First-principles data

[GGA-PBEsol] Au6In in C2/m: unit-cell volume = 245.1 Å³, number of formula units Z = 2
[r²SCAN] ordered Ta0.25Nb0.75B in Cm: unit-cell volume = 181.9 Å³, number of atoms in the cell = 16
[GGA-PBE] Cd3InPAs2 in P-6m2: unit-cell volume (7 atoms) = 181.0 Å³, volume per atom = 25.85 Å³
[r²SCAN] Ge4TeSe3 in R3m: unit-cell volume (hexagonal axes) = 602.0 Å³, number of formula units Z = 3, volume per atom = 25.08 Å³
[PET-OMat-S (machine-learned potential)] W2MoCrN4 in P-6m2: unit-cell volume (Z = 1) = 78.01 Å³
[r²SCAN] MgFe6P4 in P-6m2: unit-cell volume = 133.2 Å³, number of formula units Z = 1
[GFN1-xTB (tight binding)] B20 CoSi: unit-cell volume = 91.97 Å³, number of atoms in the cell = 8, volume per atom = 11.50 Å³
[r²SCAN+rVV10] C6H12O in Pc: unit-cell volume (76 atoms) = 564.7 Å³
[LDA] monteponite (CdO): unit-cell volume (8 atoms) = 99.52 Å³, volume per atom = 12.44 Å³
[PBE+U] VAgTe3O12 in P2: unit-cell volume = 230.4 Å³, number of atoms in the cell = 17
[MACE-MPA-0 (machine-learned potential)] ordered Zr0.5Hf0.5O2 in P21: unit-cell volume (12 atoms) = 144.4 Å³, volume per atom = 12.04 Å³
[r²SCAN+rVV10] KBN2H6 in P21: unit-cell volume (Z = 2) = 182.6 Å³
[MACE-MPA-0 (machine-learned potential)] IrRb4O4 in C2/m: unit-cell volume = 408.8 Å³, number of atoms in the cell = 18, volume per atom = 22.71 Å³
[r²SCAN+rVV10] TiHf3CN2 in I4mm: unit-cell volume (14 atoms) = 180.5 Å³
[r²SCAN] pyrochlore WO3: unit-cell volume = 1076 Å³, number of atoms in the cell = 64
[PBE+U] Eu4GeSiS8 in Pmc21: unit-cell volume = 702.0 Å³, number of formula units Z = 2
[HSE06] SiB2O5 in P21: unit-cell volume (Z = 4) = 306.6 Å³
[HSEsol] NiB2 in P63/mmc: unit-cell volume (Z = 2) = 46.47 Å³
[r²SCAN] FeTi in Pm-3m: unit-cell volume = 25.54 Å³, number of atoms in the cell = 2
[MACE-MPA-0 (machine-learned potential)] CuNiRu in I4mm: unit-cell volume (Z = 2) = 73.64 Å³
[EAM (force field)] AuPd2Mg in C2/m: unit-cell volume = 132.3 Å³, number of atoms in the cell = 8
[vdW-DF-C09] Cu2LaMgP2 in P-3m1: unit-cell volume (Z = 1) = 103.4 Å³
[r²SCAN+rVV10] La2YSe4 in Cmcm: unit-cell volume (28 atoms) = 810.3 Å³
[HSE06+D3] solid hydrogen peroxide (HO) in P41212: unit-cell volume (16 atoms) = 123.9 Å³